First-principles data

| formula | space group | theory | result |
|---|---|---|---|
| Al1 Ca1 Li2 | #194 | DFT-PBEsol | cell volume V 176.4 Å³; number of atoms in the cell 8 |
| Cd1 Ge2 O7 Sn1 | #5 | DFT (r2SCAN) | cell volume V (22 atoms) 285.1 Å³ |
| PdPbSb | P213 | DFT (r2SCAN) | conventional cell volume 296.8 Å³; number of atoms in the cell 12 |
| HgCdZn2Te4 | P-4m2 | DFT-PBEsol | unit cell volume (8 atoms) 247.9 Å³ |
| Al1 In3 N4 | #25 | PBE+D3(BJ) | unit cell volume 121.7 Å³; number of formula units Z 1 |
| Ga1 Li1 O2 | #166 | hybrid DFT (HSE06) | conventional cell volume (hexagonal axes) 129.1 Å³; number of atoms in the cell 12 |
| Mg1 Pd2 Ti1 | #65 | DFT-PBEsol | unit cell volume 122.6 Å³; number of atoms in the cell 8; volume per atom 15.33 Å³ |
| Ba1 O3 Sb1 | #148 | r2SCANh | conventional cell volume (hexagonal axes, 30 atoms) 454.2 Å³ |
| Fe1 Pt1 | #187 | SevenNet-0 (machine-learned potential) | volume of the conventional unit cell 28.27 Å³; number of atoms in the cell 2; volume per atom 14.14 Å³ |
| Ga1 Se1 Te1 Tl1 | #156 | PET-OMat-S+D3(BJ) (machine-learned potential) | volume of the conventional unit cell 481.9 Å³; number of formula units Z 4 |
| Se2 Tl1 Y1 | #166 | r2SCAN+rVV10 | volume of the unit cell (hexagonal axes) 342.7 Å³; number of formula units Z 3 |
| beta-SbO2 | - | r2SCANh | conventional cell volume (24 atoms) 314.6 Å³ |
| Br1 Sn1 Te1 Tl1 | #160 | r2SCAN+rVV10 | unit cell volume (hexagonal axes, 24 atoms) 822.7 Å³ |
| Al1 In1 S3 | #194 | DFT (LDA) | unit cell volume (Z = 2) 200.1 Å³ |
| Ag1 Cl6 Cs2 Y1 | #139 | PET-OMat-S+D3(BJ) (machine-learned potential) | conventional cell volume 610.5 Å³; number of formula units Z 2 |
| ordered SrHf0.5Ti0.5O3 | #123 | CHGNet 0.3.0+D3(BJ) (machine-learned potential) | volume of the conventional unit cell 130.2 Å³; number of atoms in the cell 10; volume per atom 13.02 Å³ |
| La4 P3 S1 | #65 | r2SCAN+rVV10 | volume of the unit cell (16 atoms) 432.6 Å³; volume per atom 27.04 Å³ |
| Ga1 Rh2 Sn2 | #164 | DFT (r2SCAN) | unit cell volume (Z = 1) 90.35 Å³ |
| Al5 Cu1 Ni2 | #44 | hybrid DFT (HSE06) | cell volume 212.9 Å³; number of atoms in the cell 16; volume per atom 13.31 Å³ |
| Bi1 Ga1 O4 | #152 | PET-OMAD-S (machine-learned potential) | conventional cell volume (Z = 3) 276.1 Å³; volume per atom 15.34 Å³ |
| orthorhombic GeS | - | DFT-PBE | unit cell volume (Z = 4) 176.2 Å³; volume per atom 22.03 Å³ |
| Co1 In1 Ni1 Sb1 | #31 | PET-OMat-S (machine-learned potential) | cell volume (Z = 2) 138.6 Å³ |
| Ca1 O1 | #216 | DFT-PBEsol | unit cell volume (Z = 4) 139.0 Å³ |
| Cu5 Ga1 O4 | #5 | DFT (r2SCAN) | cell volume V 270.4 Å³; number of atoms in the cell 20 |
| Ga1 Ni5 P1 | #123 | HSE12 | conventional cell volume 78.01 Å³; number of atoms in the cell 7 |
| Na6 O2 Te1 | #225 | DFT-PBE | volume of the conventional unit cell (36 atoms) 811.8 Å³ |
| Fe1 N1 | #216 | hybrid DFT (HSE06) | unit cell volume 90.72 Å³; number of atoms in the cell 8 |
| ordered AlAs0.8Sb0.2 | #119 | GFN1-xTB (tight binding) | unit cell volume (20 atoms) 447.9 Å³ |
| Al1 B3 N4 | #25 | PET-MAD-S 1.6+D3(BJ) (machine-learned potential) | cell volume V (8 atoms) 87.14 Å³ |
| Ta3 V4 | #139 | DFT (r2SCAN) | volume of the unit cell 215.2 Å³; number of atoms in the cell 14 |
| Ge1 Li2 Mo1 N4 | #82 | DFT-PBEsol | cell volume V (Z = 2) 188.4 Å³ |
| Al1 Ga1 Hf6 N1 | #156 | hybrid DFT (HSE06) | unit cell volume 166.7 Å³; number of atoms in the cell 9; volume per atom 18.52 Å³ |